DFT results

HSE06+D3 predicts that tetragonal niobium fluoride NbF$_{5}$ in #85 (at 1.5 GPa) has a mean electron effective mass of 2.88 m_e.
r2SCAN+U gives triclinic ZnVP$_{2}$O$_{7}$ in #2 a field gradient Vzz (Zn) of 5.75 ×10²¹ V/m², a field gradient's asymmetry (Zn) of 0.85, a quadrupole coupling size (Zn) of 17.0 MHz, a highest NQR line (Zn) of 4.60 MHz, a field gradient Vzz (V) of 1.85 ×10²¹ V/m² and a field gradient's asymmetry (V) of 0.77.
r2SCAN+rVV10 gives Mo4Cr in I4/m a volume of 14.7 Å³/atom.
DFT (r2SCAN) predicts that hexagonal hafnium gallium nitride Hf$_{4}$GaN$_{2}$(10-10) in #194 has a work function of 3.87 eV.
rMS-RPBEl predicts that PtAuPb2 in P-3m1 has a density of states within about 0.2 eV of the Fermi level of 0.431 states/eV per atom and a mean Fermi velocity of 8.695 10⁵ m/s.
DD-RSH-CAM predicts that Zr$_\text{i}$ in cubic BaZrO$_{3}$ in #221 has a transition level above valence band (+4/+2) of 4.45 eV, a transition level below conduction band (+4/+2) of 1.36 eV, a transition level above valence band (+2/0) of 4.84 eV, a transition level below conduction band (+2/0) of 0.97 eV, a transition level above valence band (0/-1) of 5.17 eV and a transition level below conduction band (0/-1) of 0.64 eV.
PET-OMat-S (machine-learned potential) predicts that Be4TeO3 in P-43m has a volume of 10.5 Å³/atom.
r2SCAN+rVV10 gives triclinic CuAlBrCl$_{3}$ in #1 a field gradient Vzz (Cu) of -0.59 ×10²¹ V/m², a field gradient's asymmetry (Cu) of 0.94, a quadrupole coupling size (Cu) of 3.16 MHz, a highest NQR line (Cu) of 1.79 MHz, a field gradient Vzz (Al) of 0.27 ×10²¹ V/m² and a field gradient's asymmetry (Al) of 0.31.
DFT (r2SCAN) gives rhombohedral intermetallic Ta$_{2}$CrCo$_{3}$ in #166 an interband ε2 (3 eV) of 20 and an interband ε2 (5 eV) of 11.
r2SCAN+rVV10 predicts that orthorhombic strontium gadolinium gold selenide SrGdAuSe$_{3}$ in #63 has an energy above hull of 36 meV/atom, a cohesive energy of 4.71 eV/atom, a density of 7.43 g/cm³ and a formation energy with spin-orbit coupling of -1.680 eV/atom.
hybrid DFT (HSE06) gives rhombohedral calcium cadmium telluride CaCd$_{7}$Te$_{16}$ in #148 a computed band gap of 1.23 eV.
DFT (r2SCAN) predicts that tetragonal strontium iridium indium silicide Sr$_{2}$Ir$_{2}$InSi in #99 has a shear modulus of 37.9 GPa, a Young's modulus of 91.7 GPa, a Poisson ratio of 0.21, a density of 7.99 g/cm³, a hydrostatic bulk modulus of 44.3 GPa and a universal anisotropy index of 1.5.
r2SCAN+rVV10 gives monoclinic intermetallic Mg$_{3}$In$_{4}$Bi$_{5}$ in #12 a width of hyperbolic range of 0.00 eV and a mean interband ε2 from 800 to 2500 nm of 54.
r2SCAN+rVV10 with HSE06 band edges gives O on As's site in Hg2GeSiAs4 in I-4 (in the growth that favours it most) a formation energy with Fermi level at valence band top (charge +1) of 2.27 eV, a formation energy with Fermi level at valence band top (charge 0) of 2.36 eV and a formation energy with Fermi level at valence band top (charge -1) of 2.86 eV.
r2SCAN with HSE06 band edges gives I$_\text{Se}$ in monoclinic bismuth ruthenium selenide BiRuSe in #14 (in the growth that favours it most) (remark: further charges may be stable) a formation energy with Fermi level in mid gap of 1.65 eV.
r2SCAN+U gives rhombohedral tantalum vanadium fluoride TaVF$_{6}$ in #166 a quadrupole coupling size (V) of 0.086 MHz, a highest NQR line (V) of 0.018 MHz, a field gradient Vzz (F) of 9.18 ×10²¹ V/m² and a field gradient's asymmetry (F) of 0.25.
DFT (r2SCAN) predicts that tetragonal strontium silver oxide SrAg$_{2}$O$_{4}$ in #88 has a hole mass (in the ab plane) of 4.4 m_e and a hole mass (along c) of 5.2 m_e.
HSE06@PBE gives a sheet of PbI2 a computed band gap of 3.19 eV.
DFT (r2SCAN) predicts that SrAsO3 in P1 has an electron density of states mass of 1.1 m_e, an effective density of conduction states at 300 K of 3e+19 per cm³, a distance to the next conduction band of 1.53 eV, a hole mass of 5.8 m_e, a hole density of states mass of 12 m_e and an effective density of valence states at 300 K of 1.1e+21 per cm³.
DFT (r2SCAN) predicts that monoclinic intermetallic Zr$_{2}$Mo in #12 has a colour CIELAB (L*) of 78, a colour CIELAB (a*) of -1, a colour CIELAB (b*) of 0.00 and a colour CIELAB (C*) of 1.
DFT (r2SCAN) predicts that Cu2MgSiSeS3 in Cm has an electron density of states mass of 0.26 m_e, an effective density of conduction states at 300 K of 3.4e+18 per cm³, a distance to the next conduction band of 0.29 eV, a hole mass of 1.2 m_e, a hole density of states mass of 1.9 m_e and an effective density of valence states at 300 K of 6.8e+19 per cm³.
rev-vdW-DF2 gives tetragonal calcium platinum gallium silicide CaPt$_{2}$GaSi in #129 a density of states within about 0.2 eV of the Fermi level of 0.556 states/eV per atom.
r2SCAN+rVV10 with HSE06 band edges gives the SiO$_{2}$(001) (P4$_{1}$2$_{1}$2)/LiZnN(100) heterojunction, lattice match 2 a valence offset (film less substrate) of -4.48 eV and a conduction offset (film less substrate) of 1.18 eV.
DFT (r2SCAN) gives orthorhombic holmium copper sulfide HoCuS$_{2}$(101) in #62 (outermost layer S, subsurface Cu) (remark: 4f levels left out) a computed gap at face of 1.25 eV.